Calculated properties

We ran r2SCAN on EuYN₂ (P4/mmm, no. 123) and found that its cell volume V (12 atoms) is 183.7 Å³.
We ran PBEsol+U on NaLiWO₄ (I-4, no. 82) and found that its volume of the unit cell is 225.5 Å³ and its number of atoms in the cell is 14.